First-principles data

Q: What does r2SCAN give for Hf2NbHgB4 (P-6m2)?
A: The unit-cell volume is 99.52 Å³ and the number of atoms in the cell is 8.

Q: What does r2SCAN give for CaC2N2S2 (C2/c)?
A: The unit-cell volume is 484.7 Å³ and the number of atoms in the cell is 28.

Task: estimate the MS2 result for B2 ruthenium monoaluminide.
Answer: unit-cell volume (2 atoms) 26.60 Å³ and volume per atom 13.30 Å³

Task: estimate the PET-MAD-S 1.6 (machine-learned potential) result for SnSi7 (Pm).
Answer: unit-cell volume 347.9 Å³ and number of formula units Z 2

Q: What does HSE06 give for Ru3MoN2 (P3m1)?
A: The unit-cell volume (Z = 1) is 66.26 Å³.

Q: What does PBE+D3(BJ) give for 1T-hafnium(IV) sulfide?
A: The unit-cell volume (Z = 1) is 64.53 Å³ and the volume per atom is 21.51 Å³.

Task: estimate the MACE-MPA-0+D3(BJ) (machine-learned potential) result for AsTaO4 (Cmmm).
Answer: unit-cell volume (Z = 2) 147.5 Å³

Q: What does r2SCAN give for K2ScRuO6 (Amm2)?
A: The unit-cell volume (Z = 2) is 309.4 Å³.

Task: estimate the r2SCAN result for GaSiO2(BO3) (P-1).
Answer: unit-cell volume 186.9 Å³ and number of formula units Z 2

Q: What does r2SCAN give for HgAuTeF (P2_1/m)?
A: The unit-cell volume is 202.3 Å³, the number of atoms in the cell is 8 and the volume per atom is 25.29 Å³.

Q: What does r2SCAN give for Ti6CN2 (P42/mnm)?
A: The unit-cell volume is 225.7 Å³ and the number of formula units Z is 2.

Task: estimate the r²SCAN+U result for strontium iron niobate (P2_1/c).
Answer: unit-cell volume 250.6 Å³ and number of formula units Z 2

Q: What does r2SCAN give for SrZn3Al4 (P4/mmm)?
A: The unit-cell volume is 153.4 Å³ and the number of formula units Z is 1.

Task: estimate the r2SCAN result for Co2CuNiP2 (P-4m2).
Answer: unit-cell volume 65.74 Å³, number of atoms in the cell 6 and volume per atom 10.96 Å³

Q: What does r²SCAN+rVV10 give for KLaTe2 (P-3m1)?
A: The unit-cell volume is 156.2 Å³ and the number of atoms in the cell is 4.

Task: estimate the PBEsol result for cubic strontium nickel tungstate.
Answer: unit-cell volume (Z = 4) 482.9 Å³ and volume per atom 12.07 Å³

Q: What does r2SCAN give for AuIn (P21/m)?
A: The unit-cell volume (8 atoms) is 170.2 Å³.

Q: What does PET-OMat-S (machine-learned potential) give for copper tantalum selenide (P-43m)?
A: The unit-cell volume (Z = 1) is 186.6 Å³ and the volume per atom is 23.33 Å³.

Task: estimate the r2SCAN result for iridarsenite (iridium diarsenide).
Answer: unit-cell volume 212.1 Å³ and number of atoms in the cell 12

Q: What does r2SCAN give for ScPtAl2 (Cmcm)?
A: The unit-cell volume (Z = 4) is 276.6 Å³.

Task: estimate the optB86b-vdW result for ordered Pd2AgZn0.5Hg0.5 (P4/mmm).
Answer: unit-cell volume (8 atoms) 127.8 Å³

Task: estimate the PBEsol result for WTi4C5 (I4/m).
Answer: unit-cell volume (Z = 2) 198.0 Å³

Q: What does PBE+D3 give for LaCu2 (P6/mmm)?
A: The unit-cell volume (Z = 1) is 59.58 Å³.

Q: What does r2SCAN give for ordered MgS0.5Se0.25Te0.25 (P4mm)?
A: The unit-cell volume is 167.0 Å³ and the number of atoms in the cell is 8.